Computed values

1. NaBrF₆ (C2/m, No. 12): r²SCAN+rVV10 shifted to the HSE06 gap direct optical absorption onset E_onset at 1 μm⁻¹ 4.98 eV, calculated offset of the absorption onset above the band gap 0.00 eV, direct optical absorption onset E_onset at 10 μm⁻¹ 5.00 eV, optical absorption coefficient for vertical transitions at a wavelength of 589 nm 0.00 per μm, photovoltaic efficiency limit of a 0.5 μm film from direct optical transitions 0.0 %